DFT results

Ho₅S₄ (space group #166) by isotropic Eliashberg theory in r2SCAN -> superconducting temperature by isotropic Eliashberg theory in r2SCAN 1.9 K